First-principles data

With r²SCAN, we obtain for orthorhombic ordered Ba0.5Ca0.5O (No. 62) a K/G of 2.15, a longitudinal sound velocity of 5.23 km s⁻¹, a transverse acoustic velocity of 2.80 km s⁻¹, a Debye sound velocity v_D of 3.13 km s⁻¹, a characteristic Debye temperature Θ of 358 K and a minimal lattice thermal conductivity (k_min) of 0.89 W/(m·K).
Calculations on orthorhombic NiTaP (No. 62) with r²SCAN (remark: metallic, and in good metals electrons carry most of the heat) yield a K/G of 2.35, a longitudinal sound velocity of 5.75 km s⁻¹, a transverse acoustic velocity of 3.00 km s⁻¹, a Debye sound velocity v_D of 3.35 km s⁻¹, a characteristic Debye temperature Θ of 427 K and a minimal lattice thermal conductivity (k_min) of 1.2 W/(m·K).